Simulation summary

crystal, space group, case, theory, result
CsMnZr6I14, "Cmce, No. 64", -, r2SCAN+rVV10, Mn–Zr nearest-neighbor distance 2.44 angstrom; Zr–I nearest-neighbor distance 2.90 angstrom; Cs–I nearest-neighbor distance 3.92 angstrom
BiI3-type ferric chloride, -, -, r2SCAN+U+rVV10, net magnetic moment μ 0.00 μB per atom
K3H2At3, "P-1, No. 2", -, r2SCAN+rVV10 shifted to the HSE06 gap, n at 589 nm along the indicatrix axis 18° from the crystallographic c axis 1.80; index of refraction at 589 nm along a principal axis tilted 43° from b 1.81; 589 nm refractive index along an indicatrix axis inclined at 51° to a 1.83
alphaII-vanadyl phosphate, -, temp. 600 K, r2SCAN+rVV10, median vg of heat-carrying phonons along the direction of lowest κ 2.0 km s⁻¹; median phonon scattering time for heat-carrying modes in the direction of poorest heat conduction 3.5 ps
Mg3Rh3Ga2, Immm, -, r2SCAN, CIE L* 78; a* value 0.00; b* 6; CIELAB chroma C* 6
perovskite praseodymium chromite, -, -, r2SCAN+U, valence-band separation Ev1 − Ev2 within the VBM spin channel 0.00 eV
ordered Rb1.5K0.5RuO4, "P-3m1, No. 164", -, r2SCAN, net magnetic moment μ 0.00 μB per atom
AgBiO2, P21/m, holes, HSE06+SOC, thermoelectric power at 600 K and a carrier density of 1e+18 cm⁻³ 750 uV/K; thermoelectric power at 600 K and a carrier density of 1e+19 cm⁻³ 552 uV/K; thermoelectric power at 600 K and a carrier density of 1e+20 cm⁻³ 356 uV/K; thermoelectric power at 600 K and a carrier density of 1e+21 cm⁻³ 173 uV/K